Calculated properties

Calculations on Fe2Pd3Pt2 [C2/m] with r2SCAN yield a ρ × λ (worst axis) of 17.2 ×10⁻¹⁶ Ω m² and a current spin polarization of 55 %.

Calculations on La2CoN3 [Immm] with r2SCAN yield a ρ × λ (worst axis) of 273 ×10⁻¹⁶ Ω m² and a current spin polarization of -48 %.

Calculations on Hf2MnNi9 [P4/mmm] with r2SCAN yield a ρ × λ (worst axis) of 37.0 ×10⁻¹⁶ Ω m² and a current spin polarization of 25 %.

With r2SCAN, we obtain for YCoAs2 [P4/nmm] a ρ × λ (worst axis) of 46.3 ×10⁻¹⁶ Ω m².

With r2SCAN, we obtain for Ca5C4S [Cm] a ρ × λ (worst axis) of 154 ×10⁻¹⁶ Ω m² and a current spin polarization of -14 %.

Calculations on CrNi5Pd2 [I4/mmm] with r2SCAN yield a ρ × λ (worst axis) of 12.7 ×10⁻¹⁶ Ω m² and a current spin polarization of 11 %.

Calculations on La2Mg3Cu2 [C2/m] with r2SCAN yield a ρ × λ (worst axis) of 26.6 ×10⁻¹⁶ Ω m².

Calculations on ZnGaAl [I4mm] with r2SCAN yield a ρ × λ (worst axis) of 6.37 ×10⁻¹⁶ Ω m².

With r2SCAN, we obtain for SrMg6Zn6 [Immm] a ρ × λ (worst axis) of 17.0 ×10⁻¹⁶ Ω m².

With r2SCAN, we obtain for Na2CaLuF8 [I-4m2] a ρ × λ (worst axis) of 55.0 ×10⁻¹⁶ Ω m² and a current spin polarization of -100 %.

With r2SCAN, we obtain for Y4RuPt [C2/c] a ρ × λ (worst axis) of 42.7 ×10⁻¹⁶ Ω m².

Calculations on ZrNbGe [I4/mmm] with r2SCAN yield a ρ × λ (worst axis) of 20.1 ×10⁻¹⁶ Ω m².